First-principles data

| Crystal | Space group | Method | Result |
|---|---|---|---|
| CsPdF6 | R-3 | r2SCAN+rVV10 | calculated density 4.55 g/cc; decomposition energy (negative if stable) -18 meV per atom; cohesive energy of the solid 3.15 eV atom⁻¹; electronic density of states at the Fermi level N(E_F) 0.70 per eV per atom |
| GdAg4Zn | F-43m | r2SCAN meta-GGA | calculated density 9.28 g/cc; decomposition energy (negative if stable) 94 meV per atom; cohesive energy of the solid 2.93 eV atom⁻¹; electronic density of states at the Fermi level N(E_F) 0.42 per eV per atom |
| NbSiC2 | P-4m2 | DFT (PBEsol) | calculated density 4.926 g/cc; mean distance to the closest neighbouring atom 1.960 angstrom; length of lattice vector a 3.193 angstrom; lattice constant c 4.795 angstrom; ⟨d_NN⟩ (Nb site, 4-fold coordination) 2.077 angstrom |
| zirconium ruthenium boride ZrRu3B | Pm-3m | r2SCAN meta-GGA | calculated density 9.74 g/cc; decomposition energy (negative if stable) 8 meV per atom; cohesive energy of the solid 6.65 eV atom⁻¹; electronic density of states at the Fermi level N(E_F) 0.42 per eV per atom |
| calcium beryllium zirconium nitride Ca2Be2ZrN4 | P21/c | r2SCAN meta-GGA | calculated density 3.91 g/cc; decomposition energy (negative if stable) 54 meV per atom; cohesive energy of the solid 5.51 eV atom⁻¹ |
| Hf2TcOs | Fm-3m | r2SCAN meta-GGA | calculated density 15.69 g/cc; cohesive energy of the solid 7.45 eV atom⁻¹; electronic density of states at the Fermi level N(E_F) 0.71 per eV per atom |
| SrZnSbF | P4/nmm | DFT (PBEsol) | calculated density 5.732 g/cc; mean distance to the closest neighbouring atom 2.608 angstrom; length of lattice vector a 4.271 angstrom; lattice constant c 9.333 angstrom; ⟨d_NN⟩ (Sb site, 4-fold coordination) 2.714 angstrom |
| BiSb2AsO6 | P21 | r2SCAN+rVV10 | calculated density 6.35 g/cc; cohesive energy of the solid 4.20 eV atom⁻¹ |